Computed values

Compound	Space group	Method	Result
Ta4FeP	No. 124	r2SCAN	rate of change of the top mode's frequency with pressure 2.9 cm-1/GPa; Grüneisen parameter of the highest-frequency mode 1.86; min. Grüneisen γ (modes ≥ 50 cm-1) 0.6; K0 229 GPa
Ru3Al2B2	No. 65	r2SCAN	rate of change of the top mode's frequency with pressure 4.3 cm-1/GPa; Grüneisen parameter of the highest-frequency mode 1.34; min. Grüneisen γ (modes ≥ 50 cm-1) 1.34; K0 251 GPa
Cr4AlB6	Cmmm	r2SCAN	rate of change of the top mode's frequency with pressure 5.4 cm-1/GPa; Grüneisen parameter of the highest-frequency mode 1.29; min. Grüneisen γ (modes ≥ 50 cm-1) 0.93; K0 227 GPa
Au3F8	No. 14	r²SCAN+rVV10	rate of change of the top mode's frequency with pressure 1.6 cm-1/GPa; Grüneisen parameter of the highest-frequency mode 0.08; min. Grüneisen γ (modes ≥ 50 cm-1) -0.03; K0 31 GPa
NiAs-type MgTe	-	r²SCAN+rVV10	rate of change of the top mode's frequency with pressure 6.1 cm-1/GPa; Grüneisen parameter of the highest-frequency mode 1.02; min. Grüneisen γ (modes ≥ 50 cm-1) 1.02; K0 52 GPa
RhHg2	P4/mmm	r2SCAN	rate of change of the top mode's frequency with pressure 4.7 cm-1/GPa; Grüneisen parameter of the highest-frequency mode 2.45; min. Grüneisen γ (modes ≥ 50 cm-1) 0.6; K0 104 GPa
AgZnPS4	No. 33	r2SCAN	rate of change of the top mode's frequency with pressure 6.2 cm-1/GPa; Grüneisen parameter of the highest-frequency mode 0.45; min. Grüneisen γ (modes ≥ 50 cm-1) -0.1; K0 41 GPa
SrO2	Pnma	r2SCAN	rate of change of the top mode's frequency with pressure 7.4 cm-1/GPa; Grüneisen parameter of the highest-frequency mode 0.59; K0 70 GPa
BaAl2O4	P6322	r2SCAN	rate of change of the top mode's frequency with pressure 8.2 cm-1/GPa; Grüneisen parameter of the highest-frequency mode 0.79; min. Grüneisen γ (modes ≥ 50 cm-1) 0.05; K0 94 GPa
Cu4TiS4	No. 121	r2SCAN	rate of change of the top mode's frequency with pressure 6.8 cm-1/GPa; Grüneisen parameter of the highest-frequency mode 1.28; min. Grüneisen γ (modes ≥ 50 cm-1) -0.8; K0 84 GPa
SrSnSiO5	No. 15	r2SCAN	rate of change of the top mode's frequency with pressure 6.5 cm-1/GPa; Grüneisen parameter of the highest-frequency mode 0.86; min. Grüneisen γ (modes ≥ 50 cm-1) -2.5; K0 124 GPa
Rb2O2H2SeCl4	No. 36	r2SCAN	rate of change of the top mode's frequency with pressure -5.2 cm-1/GPa; Grüneisen parameter of the highest-frequency mode -0.02; K0 15 GPa